Computed values

RuNiGe<sub>2</sub> (ruthenium nickel germanide) [No. 123] was studied in DFT-PBEsol, where its volume of the unit cell (4 atoms) equals 51.91 Å³.

Within DFT-HSE06, Y<sub>4</sub>C<sub>3</sub> (yttrium carbide) [No. 220] is found to have a volume of the unit cell of 484.7 Å³, a number of formula units Z of 4 and a volume per atom of 17.31 Å³.

HfRu2NiSi4 [Pm] was studied in PET-OMat-S (machine-learned potential), where its volume of the unit cell equals 116.4 Å³ and its number of formula units Z equals 1.

BaMoF<sub>6</sub> (barium molybdenum fluoride) [No. 2] was studied in r2SCAN+U, where its volume of the unit cell (Z = 1) equals 116.2 Å³.

EuMnOsP<sub>2</sub> (europium manganese osmium phosphide) [No. 119] was studied in DFT-r2SCAN, where its volume of the unit cell (10 atoms) equals 174.1 Å³.

SrNiPdSi (strontium nickel palladium silicide) [No. 187] was studied in DFT-r2SCAN, where its volume of the unit cell (8 atoms) equals 158.6 Å³ and its volume per atom equals 19.82 Å³.

Within PET-MAD-S 1.6 (machine-learned potential), B1 lithium chloride is found to have a volume of the unit cell of 134.2 Å³, a number of formula units Z of 4 and a volume per atom of 16.77 Å³.

Ba<sub>3</sub>IrO<sub>6</sub> (barium iridium oxide) [No. 12] was studied in DFT-r2SCAN, where its volume of the unit cell (20 atoms) equals 336.4 Å³.

Ag2InGaO4 [C2/m] was studied in r2SCANh, where its volume of the unit cell equals 211.7 Å³ and its number of atoms in the cell equals 16.

Within DFT-r2SCAN, SrCu2Sn2 [P4/nmm] is found to have a volume of the unit cell of 220.9 Å³ and a number of atoms in the cell of 10.

Sc<sub>3</sub>WN<sub>4</sub> (scandium tungsten nitride) [No. 13] was studied in PET-OMat-S (machine-learned potential), where its volume of the unit cell equals 175.0 Å³ and its number of formula units Z equals 2.

intermetallic CoPd<sub>4</sub>Ni<sub>8</sub> [No. 12] was studied in DFT-PBEsol, where its volume of the unit cell equals 306.4 Å³ and its number of formula units Z equals 2.

GeCO<sub>4</sub> [No. 82] was studied in DFT-HSE06, where its volume of the unit cell (12 atoms) equals 133.4 Å³ and its volume per atom equals 11.12 Å³.

GdFe<sub>3</sub>(BO<sub>3</sub>)<sub>4</sub> (gadolinium iron borate) [No. 155] was studied in PBE0, where its volume of the unit cell (hexagonal axes) equals 601.2 Å³, its number of atoms in the cell equals 60 and its volume per atom equals 10.02 Å³.

MgSn<sub>3</sub>O<sub>4</sub> (magnesium tin oxide) [No. 99] was studied in r2SCAN+rVV10, where its volume of the unit cell equals 137.8 Å³, its number of formula units Z equals 1 and its volume per atom equals 17.22 Å³.

CoPdNi4 [P2/m] was studied in DFT-PBEsol, where its volume of the unit cell (Z = 1) equals 67.03 Å³ and its volume per atom equals 11.17 Å³.

Within DFT-r2SCAN, Ni<sub>2</sub>CuSi<sub>4</sub> (nickel copper silicide) [No. 166] is found to have a volume of the unit cell (hexagonal axes, 21 atoms) of 274.1 Å³.

Within DFT-PBEsol, ordered CuI<sub>0.25</sub>Cl<sub>0.75</sub> [No. 215] is found to have a volume of the unit cell of 161.9 Å³ and a number of atoms in the cell of 8.

Within DFT-PBEsol, W<sub>3</sub>MoN<sub>4</sub> (tungsten molybdenum nitride) [No. 8] is found to have a volume of the unit cell of 160.3 Å³ and a number of formula units Z of 2.

Within r2SCAN+rVV10, CrZrSe3F [C2/m] is found to have a volume of the unit cell (Z = 4) of 488.9 Å³.

intermetallic V<sub>2</sub>Au<sub>3</sub>Zn [No. 123] was studied in PET-OMat-S (machine-learned potential), where its volume of the unit cell (Z = 1) equals 95.98 Å³.

Within DFT-PBEsol, intermetallic YMoPt<sub>2</sub> [No. 38] is found to have a volume of the unit cell of 140.7 Å³, a number of formula units Z of 2 and a volume per atom of 17.59 Å³.

RbYSeTe [No. 160] was studied in SevenNet-0 (machine-learned potential), where its volume of the unit cell (hexagonal axes, Z = 3) equals 414.4 Å³.

Ga5Al2As5Sb2 [R3m] was studied in DFT-r2SCAN, where its volume of the unit cell (hexagonal axes) equals 1032 Å³ and its number of atoms in the cell equals 42.

Mg<sub>2</sub>BeCd<sub>3</sub>Se<sub>6</sub> (magnesium beryllium cadmium selenide) [No. 156] was studied in DFT-PBEsol, where its volume of the unit cell equals 308.0 Å³ and its number of atoms in the cell equals 12.

quaternary Heusler TaFeCoAl was studied in DFT-r2SCAN, where its volume of the unit cell (Z = 4) equals 208.3 Å³ and its volume per atom equals 13.02 Å³.

Bi<sub>2</sub>ZrO<sub>5</sub> (bismuth zirconium oxide) [No. 62] was studied in DFT-r2SCAN, where its volume of the unit cell equals 427.5 Å³ and its number of atoms in the cell equals 32.

intermetallic Pd<sub>2</sub>Cd [No. 194] was studied in DFT-PBEsol, where its volume of the unit cell equals 96.29 Å³, its number of atoms in the cell equals 6 and its volume per atom equals 16.05 Å³.

CaHfS<sub>3</sub> (calcium hafnium sulfide) [No. 62] was studied in DFT-r2SCAN, where its volume of the unit cell equals 437.2 Å³ and its number of atoms in the cell equals 20.

CdMg<sub>4</sub>Se<sub>5</sub> (cadmium magnesium selenide) [No. 119] was studied in DFT-PBE, where its volume of the unit cell equals 549.2 Å³ and its number of formula units Z equals 2.

CdZnS2 [P-4m2] was studied in DFT-PBEsol, where its volume of the unit cell (4 atoms) equals 87.22 Å³.

Within PET-OMat-S+D3(BJ) (machine-learned potential), NaCN [Pnma] (remark: doubtful: it relaxed to a cell whose proportions differ from the given one's by over 8%) is found to have a volume of the unit cell of 274.4 Å³ and a number of formula units Z of 4.